{"formula": "YGa2 deposited on SiGe(110)", "xc": "r²SCAN with HSE06 band edges", "remark": "this method failed its lab check", "n-type barrier height [eV]": 0.61, "p-type barrier height [eV]": 0.43}
{"formula": "Ag(110)/single-layer MoSi2N4", "xc": "r²SCAN+rVV10 with HSE06 band edges", "remark": "this method failed a lab check: a barrier's change between two contacts, against spectra", "n-type barrier height [eV]": 0.072, "p-type barrier height [eV]": 2.305}
{"formula": "PtGa2 on CdSe(000-1)", "xc": "r²SCAN with HSE06 band edges", "remark": "this method failed a lab check: a barrier's change between two contacts on one III–V crystal; this method failed a lab check: a barrier's change between two nitrides or other such compounds on Si or Ge", "n-type barrier height [eV]": -0.11, "p-type barrier height [eV]": 1.52}
{"formula": "amorphous Al2Ge2O7 deposited on GaN", "xc": "r²SCAN with hybrid band edges", "remark": "a learned potential made the glass; this method failed a lab check: barrier for electrons", "conduction band offset (CBO, Al2Ge2O7 minus GaN) [eV]": 1.81}